Calculations on alpha-cristobalite GeO2 [P4_12_12] with DFT-LDA yield a conventional cell volume of 164.5 Å³ and a number of atoms in the cell of 12.

With r2SCAN meta-GGA, we obtain for Mn2BiSb (manganese bismuth antimonide) [P4mm] a conventional cell volume of 115.2 Å³ and a number of atoms in the cell of 4.

Calculations on SnNb2O6 [C2/c] with mBEEF yield a conventional cell volume of 474.6 Å³, a number of atoms in the cell of 36 and a volume per atom of 13.18 Å³.

With SevenNet-l3i5+D3(BJ) (machine-learned potential), we obtain for Na2ZrTeO6 [R-3] a conventional cell volume (hexagonal axes) of 366.2 Å³ and a number of atoms in the cell of 30.

Calculations on Ni10Ga3Al3 [Pm] with r2SCAN meta-GGA yield a conventional cell volume of 182.4 Å³ and a number of formula units Z of 1.

Calculations on NaMn2HO2 [Imm2] with r2SCAN meta-GGA yield a conventional cell volume of 156.5 Å³ and a number of atoms in the cell of 12.

With MACE-MPA-0 (machine-learned potential), we obtain for K2Y2S3O [Pm] a conventional cell volume of 194.6 Å³ and a number of formula units Z of 1.

Calculations on the Mn-Ni compound MnNi7 [Fm-3m] with DFT-LDA yield a conventional cell volume of 327.4 Å³ and a number of atoms in the cell of 32.

Calculations on C10H12Cl2AgN4O2 [P-1] with rVV10 yield a conventional cell volume (31 atoms) of 323.3 Å³.

Calculations on Li2SbNbO6 [R3] with r2SCAN meta-GGA yield a conventional cell volume (hexagonal axes, Z = 3) of 311.8 Å³ and a volume per atom of 10.39 Å³.

Calculations on ordered Ta0.5Nb0.5Ru2 [P-3m1] with r2SCAN meta-GGA yield a conventional cell volume (12 atoms) of 183.6 Å³.

Calculations on CaAuO2 (calcium gold oxide) [Cmmm] with r2SCAN meta-GGA yield a conventional cell volume (16 atoms) of 222.5 Å³.

With PET-MAD-S 1.6 (machine-learned potential), we obtain for AuZnGaSe3 (gold zinc gallium selenide) [Cm] a conventional cell volume (Z = 2) of 288.4 Å³.

With PBE0, we obtain for jamesonite (Pb4FeSb6S14) a conventional cell volume (Z = 2) of 1256 Å³.

Calculations on ordered Ga0.25Al0.75N [P-43m] with DFT-LDA yield a conventional cell volume of 84.78 Å³ and a number of atoms in the cell of 8.

Calculations on Zn4TeSSe2 [Cm] with PET-OMAD-S (machine-learned potential) yield a conventional cell volume of 366.0 Å³ and a number of formula units Z of 2.

With r2SCAN meta-GGA, we obtain for Li3MnH6 (lithium manganese hydride) [R3] a conventional cell volume (hexagonal axes) of 237.9 Å³ and a number of formula units Z of 3.

Calculations on CsSnTeSe2 [P-1] with r2SCAN+rVV10 yield a conventional cell volume (Z = 2) of 357.7 Å³.

With DFT (PBE), we obtain for LiAgF2 (lithium silver fluoride) [P6_3/mmc] a conventional cell volume of 93.56 Å³ and a number of atoms in the cell of 8.

With rVV10, we obtain for VSn2S5Se [P3m1] a conventional cell volume (Z = 1) of 201.6 Å³ and a volume per atom of 22.40 Å³.

Calculations on the Gd-Pt-Hg-Ga compound Gd4PtHg2Ga [Pmmm] with r2SCAN meta-GGA yield a conventional cell volume of 193.8 Å³, a number of atoms in the cell of 8 and a volume per atom of 24.22 Å³.

Calculations on the Ta-Cu-Al compound TaCuAl10 [R-3] with DFT (PBEsol) yield a conventional cell volume (hexagonal axes) of 565.9 Å³ and a number of atoms in the cell of 36.

Calculations on C16H11BrO [P1] with SevenNet-l3i5+D3(BJ) (machine-learned potential) yield a conventional cell volume (Z = 1) of 290.5 Å³ and a volume per atom of 10.02 Å³.

With SG4, we obtain for the Ti-Pt-Au-Cu compound TiPtAuCu [I-4m2] a conventional cell volume of 115.9 Å³, a number of formula units Z of 2 and a volume per atom of 14.48 Å³.

With HSE12s, we obtain for the Mg-Zr-Zn compound MgZrZn [P4/nmm] a conventional cell volume of 119.9 Å³, a number of atoms in the cell of 6 and a volume per atom of 19.98 Å³.

Calculations on TaNbGa2 [Pm] with AM05 yield a conventional cell volume (4 atoms) of 64.47 Å³ and a volume per atom of 16.12 Å³.

Calculations on Ba2SrCaTi4O12 [I4/mmm] with MACE-MPA-0 (machine-learned potential) yield a conventional cell volume (40 atoms) of 502.1 Å³.

With r2SCAN meta-GGA, we obtain for BeTeO4 [I-4] a conventional cell volume of 177.7 Å³ and a number of atoms in the cell of 12.

Calculations on Sc2AlN3 (scandium aluminum nitride) [I4/mmm] with DFT (PBE) yield a conventional cell volume (12 atoms) of 127.7 Å³.

With r2SCAN+D3(BJ), we obtain for Pt5PdTe12 (platinum palladium telluride) [C2/m] a conventional cell volume of 934.3 Å³ and a number of formula units Z of 2.

Calculations on the Au-Cu-In compound AuCu2In [P-3m1] with PET-MAD-S 1.6 (machine-learned potential) yield a conventional cell volume of 64.58 Å³, a number of atoms in the cell of 4 and a volume per atom of 16.15 Å³.

With DFT (PBEsol), we obtain for NiAgRh2 [I4/mmm] a conventional cell volume (8 atoms) of 108.6 Å³ and a volume per atom of 13.57 Å³.